crystal; theory; minimum interfacial distance [angstrom]; dipole potential step across the interface [eV]
hexagonal NbAu2(10-10) on a rhombohedral InGaZnO4(11-20) substrate; r2SCAN+rVV10; 1.89; 0.123
P-4m2 Si3Ge(110) [diamond structure (100)] on Fdd2 Ba3P4(010); r2SCAN+rVV10; 2.34; 2.34